Within r2SCAN+rVV10 shifted to the HSE06 gap, C₂₈H₂₈P₆ in P-1 is found to have a refractive index at long wavelengths of 1.92, an electronic permittivity of 3.69, a refractive index at 589 nm of 1.99, a birefringence at long wavelengths of 0.194, a birefringence at 589 nm of 0.224 and a Abbe number of 19.
CsAgZrSe₂S in P2₁/m was studied in r2SCAN+rVV10 shifted to the HSE06 gap, where its refractive index at long wavelengths equals 2.58, its electronic permittivity equals 6.64, its refractive index at 589 nm equals 2.99, its birefringence at long wavelengths equals 0.274, its birefringence at 589 nm equals 0.627 and its onset of direct absorption at 1 per μm equals 1.93 eV.
MgZnSe₂ in R3m was studied in r2SCAN+rVV10 shifted to the HSE06 gap, where its refractive index at long wavelengths equals 2.27, its electronic permittivity equals 5.17, its refractive index at 589 nm equals 2.40, its birefringence at long wavelengths equals 0.020, its birefringence at 589 nm equals 0.035 and its Abbe number equals 12.
Within r2SCAN+rVV10 shifted to the HSE06 gap, CsCaGaS₃ in Cmcm is found to have a refractive index at long wavelengths of 2.05, an electronic permittivity of 4.21, a refractive index at 589 nm of 2.13, a birefringence at long wavelengths of 0.053, a birefringence at 589 nm of 0.058 and a Abbe number of 19.
Within r2SCAN shifted to the HSE06 gap, ZrMo₆S₈ in R-3 is found to have a refractive index at long wavelengths of 4.82, an electronic permittivity of 23.3, a refractive index at 589 nm of 4.18, a birefringence at long wavelengths of 0.914, a birefringence at 589 nm of 0.417 and an onset of direct absorption at 1 per μm of 0.75 eV.
InPuCl4 in C2/c was studied in r2SCAN+rVV10 shifted to the HSE06 gap, where its refractive index at long wavelengths equals 1.87, its electronic permittivity equals 3.51, its refractive index at 589 nm equals 1.92, its birefringence at long wavelengths equals 0.040, its birefringence at 589 nm equals 0.042 and its Abbe number equals 22.
Within r2SCAN+rVV10 shifted to the HSE06 gap, C16H20O3S in Cc is found to have a refractive index at long wavelengths of 1.76, an electronic permittivity of 3.10, a refractive index at 589 nm of 1.82, a birefringence at long wavelengths of 0.273, a birefringence at 589 nm of 0.335 and a Abbe number of 16.
Within r2SCAN+rVV10 shifted to the HSE06 gap, C16H14MnN8 in P21/c is found to have a refractive index at long wavelengths of 1.70, an electronic permittivity of 2.90, a refractive index at 589 nm of 1.73, a birefringence at long wavelengths of 0.174, a birefringence at 589 nm of 0.186 and a Abbe number of 34.